{"compound": "Ir4Co", "system": "(0001) thin film, about 11 Å thick ({111} on the underlying cubic axes), with Ru for the outermost Ir", "method": "LDA+SOC", "average DOS within approximately ±0.2 eV of the Fermi level [states/eV per atom]": 1.419, "maximum spin magnetic moment on a single atom [μ_B]": 1.201, "magnitude of the largest atomic orbital magnetic moment [μ_B]": 0.075}
{"compound": "MoIr3", "space_group": "P6_3/mmc", "system": "(0001) surface plane, 4.4 Å film", "method": "DFT-HSE06", "average DOS within approximately ±0.2 eV of the Fermi level [states/eV per atom]": 0.717}
{"compound": "Bi", "space_group": "I4/mmm", "method": "PBEsol+D3", "average DOS within approximately ±0.2 eV of the Fermi level [states/eV per atom]": 0.708, "average Fermi velocity [10⁵ m/s]": 12.84}
{"compound": "BaIr2BAs", "space_group": "I4mm", "method": "r2SCAN+rVV10", "average DOS within approximately ±0.2 eV of the Fermi level [states/eV per atom]": 0.273}